First-principles data

At the PBEsol level, Cd<sub>4</sub>Zn<sub>2</sub>SeS<sub>3</sub>Te<sub>2</sub> (#5) shows a volume of the unit cell of 625.5 Å³ and a number of atoms in the cell of 24. According to r2SCAN, SnSi<sub>8</sub>C (#160) has a volume of the unit cell (hexagonal axes) of 582.7 Å³, a number of atoms in the cell of 30 and a volume per atom of 19.42 Å³. At the r2SCAN+SOC level, Pd3Ag (R-3m) shows a volume of the unit cell (hexagonal axes, Z = 3) of 185.2 Å³. At the CHGNet 0.3.0 (machine-learned potential) level, CaBi<sub>2</sub>O<sub>4</sub> (#12) shows a volume of the unit cell (14 atoms) of 247.0 Å³. At the PBEsol level, Li<sub>2</sub>LaInTe<sub>4</sub> (#10) shows a volume of the unit cell of 226.1 Å³ and a number of atoms in the cell of 8. According to LDA, ScGa<sub>2</sub>AlO<sub>6</sub> (#146) has a volume of the unit cell (hexagonal axes, Z = 3) of 288.7 Å³. According to r2SCAN+SOC, L10 AuCu has a volume of the unit cell (2 atoms) of 28.87 Å³. According to r2SCAN, La10NiSi5 (Fmm2) has a volume of the unit cell (64 atoms) of 1802 Å³. At the r2SCAN level, In<sub>3</sub>AlN<sub>4</sub> (#6) shows a volume of the unit cell of 113.5 Å³ and a number of formula units Z of 1. At the r2SCAN level, Ti6Nb2N8Te (Cmmm) shows a volume of the unit cell (34 atoms) of 430.4 Å³. According to PBEsol, Mg<sub>5</sub>CdSe<sub>6</sub> (#12) has a volume of the unit cell of 495.1 Å³ and a number of formula units Z of 2. According to r2SCAN+U, MgMn<sub>19</sub>O<sub>20</sub> (#12) has a volume of the unit cell (80 atoms) of 871.2 Å³ and a volume per atom of 10.89 Å³. According to r2SCAN, Gd<sub>3</sub>W<sub>2</sub>P<sub>3</sub>N<sub>12</sub> (#230) has a volume of the unit cell of 1797 Å³ and a number of atoms in the cell of 160. According to r2SCAN+U, CsCuO (#142) has a volume of the unit cell (96 atoms) of 2429 Å³. At the r2SCAN level, K<sub>2</sub>BaIrO<sub>5</sub> (#71) shows a volume of the unit cell (18 atoms) of 285.9 Å³ and a volume per atom of 15.88 Å³. According to BLYP, TaNb<sub>4</sub>VN<sub>6</sub> (#174) has a volume of the unit cell (Z = 1) of 140.3 Å³ and a volume per atom of 11.69 Å³. At the PBEsol level, Zr<sub>3</sub>InN (#74) shows a volume of the unit cell of 356.6 Å³, a number of formula units Z of 4 and a volume per atom of 17.83 Å³. At the HSE06 level, wurtzite boron monophosphide shows a volume of the unit cell of 46.30 Å³ and a number of formula units Z of 2. At the PBE level, TaOsB (#51) shows a volume of the unit cell (18 atoms) of 223.9 Å³. According to RPBE, Ta<sub>2</sub>S<sub>5</sub> (#12) has a volume of the unit cell (14 atoms) of 448.5 Å³. At the r2SCAN+U level, MnSiO3 (P21/c) shows a volume of the unit cell (Z = 8) of 460.4 Å³. At the HISS+SOC level, Nb<sub>2</sub>WB<sub>6</sub> (#166) shows a volume of the unit cell (hexagonal axes, Z = 3) of 239.8 Å³. At the PBEsol+U level, CuZn2AlTe4 (I-42m) shows a volume of the unit cell (Z = 2) of 435.0 Å³ and a volume per atom of 27.19 Å³. According to r2SCAN+D3(BJ), AlB<sub>4</sub>N<sub>3</sub>As<sub>2</sub> (#8) has a volume of the unit cell of 266.5 Å³ and a number of atoms in the cell of 20. According to TM, Ca<sub>2</sub>Ir<sub>3</sub>As<sub>4</sub> (#99) has a volume of the unit cell of 167.4 Å³ and a number of formula units Z of 1. At the r2SCAN level, perovskite sodium metaantimonate shows a volume of the unit cell of 225.5 Å³ and a number of atoms in the cell of 20. According to r2SCAN+rVV10, CdIn4Sb4S (R3m) has a volume of the unit cell (hexagonal axes) of 985.8 Å³ and a number of atoms in the cell of 30. At the r2SCAN+rVV10 level, Ag<sub>2</sub>CoGe<sub>2</sub>Te<sub>5</sub> (#4) shows a volume of the unit cell (Z = 2) of 508.8 Å³ and a volume per atom of 25.44 Å³. At the HSE06+D3 level, YCd(OH)<sub>3</sub>Cl<sub>2</sub> (#11) shows a volume of the unit cell (40 atoms) of 561.6 Å³. According to PBE, CoCu<sub>2</sub>Al (#65) has a volume of the unit cell of 98.59 Å³, a number of formula units Z of 2 and a volume per atom of 12.32 Å³. According to PBE, GaPO<sub>4</sub> (gallium(III) phosphate) (#82) has a volume of the unit cell of 187.2 Å³, a number of atoms in the cell of 12 and a volume per atom of 15.60 Å³. At the HISS level, SrCu4Sn2 (I4/mcm) shows a volume of the unit cell (28 atoms) of 525.0 Å³.